Task: estimate the SevenNet-0 (machine-learned potential) result for Mn2HfGeN4 in Cm (remark: not the ground state).
Answer: unit cell volume (16 atoms) 241.6 Å³

Task: estimate the GGA-PBEsol result for Mn2C in Pnnm.
Answer: unit cell volume (6 atoms) 55.97 Å³

Task: estimate the PET-OMAD-S (machine-learned potential) result for galena (PbS) in Fm-3m.
Answer: unit cell volume (8 atoms) 205.9 Å³

Q: What does r²SCAN+rVV10 give for LiTl3Cl6 in R-3?
A: The unit cell volume (hexagonal axes, Z = 3) is 769.8 Å³ and the volume per atom is 25.66 Å³.

Q: What does GGA-PBE give for Ru7Co in Im-3m?
A: The unit cell volume (Z = 2) is 222.7 Å³.

Task: estimate the EAM (force field) result for WMo9 in P4/mmm.
Answer: unit cell volume 156.8 Å³ and number of atoms in the cell 10

Task: estimate the GGA-PBE result for Sn2SSe in R-3m.
Answer: unit cell volume (hexagonal axes, 12 atoms) 316.7 Å³

Task: estimate the PBE+D4 result for Hg2Cd in I4/mmm.
Answer: unit cell volume (6 atoms) 139.8 Å³

Task: estimate the r²SCAN result for LiPrGe in P-62m.
Answer: unit cell volume 204.1 Å³ and number of formula units Z 3

Q: What does SevenNet-0 (machine-learned potential) give for Co3NiCu2 in C2/m?
A: The unit cell volume (12 atoms) is 135.4 Å³.

Task: estimate the GGA-PBE result for TiSiC2 in P63mc.
Answer: unit cell volume (8 atoms) 94.47 Å³ and volume per atom 11.81 Å³

Q: What does GGA-PBE give for ZrMoN2 in P-6m2?
A: The unit cell volume (4 atoms) is 44.87 Å³ and the volume per atom is 11.22 Å³.